With r2SCAN+D3(BJ)-ATM, we obtain for hexagonal KGaO₂ (space group P6₃/mmc) a unit cell volume (Z = 2) of 95.55 Å³.
With DFT (PBEsol), we obtain for In2AlSb3 (space group Cm) a unit cell volume of 785.5 Å³ and a number of formula units Z of 4.
With DFT (r2SCAN), we obtain for V₂AlC MAX phase (space group P6₃/mmc) a unit cell volume (Z = 2) of 94.70 Å³.
Calculations on rhombohedral NbCo₃Si₄ (space group R3) with MS-PBEl yield a unit cell volume (hexagonal axes, Z = 3) of 292.3 Å³.
Calculations on tetragonal Mg₄PdGa (space group I422) with PET-OMat-S (machine-learned potential) yield a unit cell volume (Z = 2) of 235.5 Å³.
Calculations on orthorhombic BaSrBi (space group Imm2) with DFT (PBEsol) yield a unit cell volume (Z = 4) of 488.8 Å³.
With MS2, we obtain for CsCl-type TaMo a unit cell volume of 32.74 Å³ and a number of atoms in the cell of 2.
Calculations on monoclinic HfTaZr₆Si₈ (space group Pm) with MACE-MPA-0 (machine-learned potential) yield a unit cell volume (Z = 1) of 275.5 Å³.
Calculations on cubic K₄LaNp₃O₁₂ (space group Im3̄m) with DFT (r2SCAN) yield a unit cell volume (Z = 2) of 648.4 Å³ and a volume per atom of 16.21 Å³.
Calculations on orthorhombic Co₅Al₆ (space group Immm) with PET-OMat-S (machine-learned potential) yield a unit cell volume of 273.9 Å³ and a number of formula units Z of 2.
Calculations on monoclinic InSc₅N₆ (space group Cm) with DFT (PBE) yield a unit cell volume of 332.0 Å³ and a number of formula units Z of 2.
With DFT (r2SCAN), we obtain for monoclinic CdP₄ (space group P2₁/c) a unit cell volume of 206.9 Å³ and a number of formula units Z of 2.
Calculations on Sc2NiAs (space group Amm2) with r2SCAN-L yield a unit cell volume of 141.4 Å³ and a number of formula units Z of 2.
Calculations on orthorhombic Li₅CuFeCl₈ (space group Immm) with r2SCAN+U yield a unit cell volume (30 atoms) of 526.5 Å³.
With DFT (r2SCAN), we obtain for L12 MnPt₃ (space group Pm3̄m) a unit cell volume (Z = 1) of 59.89 Å³.
With MS2, we obtain for MgZrPdCu (space group F-43m) a unit cell volume of 264.9 Å³, a number of formula units Z of 4 and a volume per atom of 16.56 Å³.